Calculated properties

Within DFT (LDA), Mo7Nb in Im-3m is found to have a cell volume (Z = 2) of 243.6 Å³. Within DFT-PBEsol, Zr5Ni4Al in P4/m is found to have a volume of the unit cell (Z = 1) of 165.6 Å³. Within DFT-PBEsol, CdGeIn4O8 in R3m is found to have a unit cell volume (hexagonal axes) of 581.1 Å³ and a number of atoms in the cell of 42. Cl6Cs2InLi in P4/mmm was studied in DFT-PBEsol, where its unit cell volume (Z = 1) equals 280.1 Å³ and its volume per atom equals 28.01 Å³. Within DFT-r2SCAN, CrO4Ti in Cmmm is found to have a unit cell volume (12 atoms) of 119.8 Å³. body-centered cubic potassium metal was studied in DFT-PBEsol (remark: doubtful), where its unit cell volume (2 atoms) equals 141.5 Å³. Ag2Cu7 in P-31m was studied in MACE-MPA-0 (machine-learned potential), where its unit cell volume equals 121.5 Å³, its number of formula units Z equals 1 and its volume per atom equals 13.50 Å³. Pb2Si3Sn3 in Amm2 was studied in DFT (LDA), where its volume of the conventional unit cell equals 469.5 Å³ and its number of atoms in the cell equals 16. Within r2SCAN+U, AuF6FeK2 in I4/mmm is found to have a unit cell volume (Z = 2) of 338.8 Å³. Within DFT-r2SCAN, O6Sn2Zr in Pnnm is found to have a unit cell volume (Z = 2) of 222.7 Å³ and a volume per atom of 12.37 Å³. Within DFT-r2SCAN, CaN2Zn2 in P-3m1 is found to have a unit cell volume (5 atoms) of 61.25 Å³. Cd3Zr in Pm-3m was studied in DFT-r2SCAN, where its conventional cell volume (Z = 1) equals 84.76 Å³. Within PET-OMat-S (machine-learned potential), Zr4Sn4Fe2CoNi in P4 is found to have a unit cell volume of 217.7 Å³ and a number of formula units Z of 1. Within DFT-r2SCAN, LiAg4Zn4 in I4/mmm is found to have a unit cell volume of 275.9 Å³, a number of atoms in the cell of 18 and a volume per atom of 15.33 Å³. AlGaN5Sc3 in Cm was studied in MACE-MPA-0 (machine-learned potential), where its unit cell volume equals 211.2 Å³ and its number of formula units Z equals 2. AlAs3In2 in Cm was studied in SevenNet-0 (machine-learned potential), where its unit cell volume equals 659.7 Å³, its number of formula units Z equals 4 and its volume per atom equals 27.49 Å³. Within vdW-DF-cx, rocksalt sodium iodide is found to have a unit cell volume (8 atoms) of 270.4 Å³ and a volume per atom of 33.79 Å³. GdNO6W2 in Pa-3 was studied in DFT-r2SCAN, where its volume of the unit cell (40 atoms) equals 886.8 Å³. Within DFT-r2SCAN, hafnium monosilicide (HfSi) in Cmmm is found to have a unit cell volume of 69.87 Å³ and a number of atoms in the cell of 4. Within DFT-r2SCAN, ScGa15N16 in I-43m is found to have a unit-cell volume of 739.2 Å³ and a number of atoms in the cell of 64. BiRhSe in P213 was studied in DFT-HSE06, where its cell volume (Z = 4) equals 249.5 Å³ and its volume per atom equals 20.79 Å³. S2Se3TeZn6 in P2 was studied in Stillinger-Weber (force field) (remark: doubtful: it relaxed to a cell whose proportions differ from the given one's by over 8%), where its unit cell volume (12 atoms) equals 257.0 Å³ and its volume per atom equals 21.42 Å³. Within DFT-r2SCAN, Ge3OsY in I4mm is found to have a unit cell volume (10 atoms) of 191.8 Å³. Within DFT-r2SCAN, Bi25RuO40 in R3 is found to have a conventional cell volume (hexagonal axes) of 3303 Å³ and a number of atoms in the cell of 198.